Simulation summary

Calculations on AsLa5NSb2 [P4/mmm, no. 123] with r2SCAN+rVV10 (remark: metallic, and in good metals electrons carry most of the heat) yield a B/G of 1.98, a longitudinal wave speed cL of 4.25 km/s, a sound velocity vT (shear mode) of 2.34 km/s, an average acoustic velocity of 2.60 km/s, a Debye temperature of 250 K and a minimum lattice thermal conductivity κ_min of 0.52 W m-1 K-1.

Calculations on CrO6RuSn [P42nm, no. 102] with r2SCAN+U yield a B/G of 2.29, a longitudinal wave speed cL of 7.47 km/s, a sound velocity vT (shear mode) of 3.93 km/s, an average acoustic velocity of 4.39 km/s, a Debye temperature of 590 K and a minimum lattice thermal conductivity κ_min of 1.7 W m-1 K-1.

Calculations on Al5Y [P6322, no. 182] with r2SCAN (remark: metallic, and in good metals electrons carry most of the heat) yield a B/G of 1.97, a longitudinal wave speed cL of 6.45 km/s, a sound velocity vT (shear mode) of 3.55 km/s, an average acoustic velocity of 3.95 km/s, a Debye temperature of 446 K and a minimum lattice thermal conductivity κ_min of 1.1 W m-1 K-1.

With r2SCAN, we obtain for BGa2Mg3Rh3 [P-62m, no. 189] (remark: metallic, and in good metals electrons carry most of the heat) a B/G of 2.21, a longitudinal wave speed cL of 5.45 km/s, a sound velocity vT (shear mode) of 2.89 km/s, an average acoustic velocity of 3.23 km/s, a Debye temperature of 398 K and a minimum lattice thermal conductivity κ_min of 1.1 W m-1 K-1.

With r2SCAN+U, we obtain for Cl3FeRb [C2/c, no. 15] a B/G of 4.31, a longitudinal wave speed cL of 2.76 km/s, a sound velocity vT (shear mode) of 1.16 km/s, an average acoustic velocity of 1.31 km/s, a Debye temperature of 132 K and a minimum lattice thermal conductivity κ_min of 0.32 W m-1 K-1.

With r2SCAN, we obtain for Ag6AuZn2 [C2/m] (remark: metallic, and in good metals electrons carry most of the heat) a B/G of 4.38, a longitudinal wave speed cL of 3.57 km/s, a sound velocity vT (shear mode) of 1.49 km/s, an average acoustic velocity of 1.69 km/s, a Debye temperature of 197 K and a minimum lattice thermal conductivity κ_min of 0.56 W m-1 K-1.

With r2SCAN, we obtain for ScAuGa [P-62m] (remark: metallic, and in good metals electrons carry most of the heat) a B/G of 1.92, a longitudinal wave speed cL of 4.55 km/s, a sound velocity vT (shear mode) of 2.52 km/s, an average acoustic velocity of 2.81 km/s, a Debye temperature of 318 K and a minimum lattice thermal conductivity κ_min of 0.77 W m-1 K-1.

With r2SCAN, we obtain for AgAl2Sc4Zn [R-3m, no. 166] (remark: metallic, and in good metals electrons carry most of the heat) a B/G of 1.76, a longitudinal wave speed cL of 5.79 km/s, a sound velocity vT (shear mode) of 3.29 km/s, an average acoustic velocity of 3.66 km/s, a Debye temperature of 405 K and a minimum lattice thermal conductivity κ_min of 0.95 W m-1 K-1.

Calculations on Li2O3Te [C2/c, no. 15] with r2SCAN+rVV10 yield a B/G of 1.22, a longitudinal wave speed cL of 3.79 km/s, a sound velocity vT (shear mode) of 2.38 km/s, an average acoustic velocity of 2.62 km/s, a Debye temperature of 330 K and a minimum lattice thermal conductivity κ_min of 0.85 W m-1 K-1.

Calculations on CoMgO12P4 [C2/c, no. 15] with r2SCAN+U yield a B/G of 1.58, a longitudinal wave speed cL of 6.39 km/s, a sound velocity vT (shear mode) of 3.74 km/s, an average acoustic velocity of 4.15 km/s, a Debye temperature of 542 K and a minimum lattice thermal conductivity κ_min of 1.5 W m-1 K-1.

Calculations on AsLa6P3S2 [C2/m, no. 12] with r2SCAN+rVV10 (remark: metallic, and in good metals electrons carry most of the heat) yield a B/G of 1.70, a longitudinal wave speed cL of 5.13 km/s, a sound velocity vT (shear mode) of 2.95 km/s, an average acoustic velocity of 3.27 km/s, a Debye temperature of 324 K and a minimum lattice thermal conductivity κ_min of 0.68 W m-1 K-1.

With r2SCAN+rVV10, we obtain for TeS [P1] a B/G of 1.80, a longitudinal wave speed cL of 2.79 km/s, a sound velocity vT (shear mode) of 1.57 km/s, an average acoustic velocity of 1.75 km/s, a Debye temperature of 170 K and a minimum lattice thermal conductivity κ_min of 0.35 W m-1 K-1.

Calculations on BSi3V5 [P63/mcm, no. 193] with r2SCAN (remark: metallic, and in good metals electrons carry most of the heat) yield a B/G of 1.41, a longitudinal wave speed cL of 8.85 km/s, a sound velocity vT (shear mode) of 5.35 km/s, an average acoustic velocity of 5.91 km/s, a Debye temperature of 771 K and a minimum lattice thermal conductivity κ_min of 2.1 W m-1 K-1.

With r2SCAN+rVV10, we obtain for H10Mn3N4O2S8Sb4 [P-1, no. 2] a B/G of 2.02, a longitudinal wave speed cL of 3.74 km/s, a sound velocity vT (shear mode) of 2.04 km/s, an average acoustic velocity of 2.27 km/s, a Debye temperature of 276 K and a minimum lattice thermal conductivity κ_min of 0.72 W m-1 K-1.

With r2SCAN, we obtain for Ga5O12Sc3 [Ia-3d, no. 230] a B/G of 2.11, a longitudinal wave speed cL of 7.51 km/s, a sound velocity vT (shear mode) of 4.05 km/s, an average acoustic velocity of 4.52 km/s, a Debye temperature of 611 K and a minimum lattice thermal conductivity κ_min of 1.8 W m-1 K-1.

Calculations on Se2SiTeY4 [P2/m, no. 10] with r2SCAN+rVV10 (remark: metallic, and in good metals electrons carry most of the heat) yield a B/G of 1.61, a longitudinal wave speed cL of 4.99 km/s, a sound velocity vT (shear mode) of 2.91 km/s, an average acoustic velocity of 3.22 km/s, a Debye temperature of 326 K and a minimum lattice thermal conductivity κ_min of 0.69 W m-1 K-1.

With r2SCAN, we obtain for LiO3RbZn2 [P42/mnm, no. 136] a B/G of 2.18, a longitudinal wave speed cL of 5.17 km/s, a sound velocity vT (shear mode) of 2.76 km/s, an average acoustic velocity of 3.08 km/s, a Debye temperature of 390 K and a minimum lattice thermal conductivity κ_min of 1.1 W m-1 K-1.

Calculations on AlSc3Zn3 [Imm2, no. 44] with r2SCAN (remark: metallic, and in good metals electrons carry most of the heat) yield a B/G of 1.49, a longitudinal wave speed cL of 5.79 km/s, a sound velocity vT (shear mode) of 3.45 km/s, an average acoustic velocity of 3.82 km/s, a Debye temperature of 430 K and a minimum lattice thermal conductivity κ_min of 1.0 W m-1 K-1.

With r2SCAN, we obtain for Ca2GeO6Ti [P4/mmm, no. 123] a B/G of 1.61, a longitudinal wave speed cL of 9.02 km/s, a sound velocity vT (shear mode) of 5.26 km/s, an average acoustic velocity of 5.83 km/s, a Debye temperature of 783 K and a minimum lattice thermal conductivity κ_min of 2.2 W m-1 K-1.

Calculations on Na2S5Si2 [Cmcm, no. 63] with r2SCAN yield a B/G of 3.36, a longitudinal wave speed cL of 3.77 km/s, a sound velocity vT (shear mode) of 1.74 km/s, an average acoustic velocity of 1.96 km/s, a Debye temperature of 204 K and a minimum lattice thermal conductivity κ_min of 0.49 W m-1 K-1.

Calculations on Cu6F11O [P1, no. 1] with r2SCAN yield a B/G of 2.66, a longitudinal wave speed cL of 5.29 km/s, a sound velocity vT (shear mode) of 2.65 km/s, an average acoustic velocity of 2.97 km/s, a Debye temperature of 396 K and a minimum lattice thermal conductivity κ_min of 1.2 W m-1 K-1.

Calculations on Al2Au4Mg3 [C2/m, no. 12] with r2SCAN (remark: metallic, and in good metals electrons carry most of the heat) yield a B/G of 3.45, a longitudinal wave speed cL of 3.71 km/s, a sound velocity vT (shear mode) of 1.70 km/s, an average acoustic velocity of 1.91 km/s, a Debye temperature of 217 K and a minimum lattice thermal conductivity κ_min of 0.58 W m-1 K-1.

Calculations on YZr7 [Fm-3m] with r2SCAN (remark: metallic, and in good metals electrons carry most of the heat) yield a B/G of 2.59, a longitudinal wave speed cL of 4.43 km/s, a sound velocity vT (shear mode) of 2.24 km/s, an average acoustic velocity of 2.51 km/s, a Debye temperature of 258 K and a minimum lattice thermal conductivity κ_min of 0.59 W m-1 K-1.

Calculations on CoGeRhTi [F-43m, no. 216] with r2SCAN (remark: metallic, and in good metals electrons carry most of the heat) yield a B/G of 2.82, a longitudinal wave speed cL of 5.82 km/s, a sound velocity vT (shear mode) of 2.85 km/s, an average acoustic velocity of 3.20 km/s, a Debye temperature of 401 K and a minimum lattice thermal conductivity κ_min of 1.1 W m-1 K-1.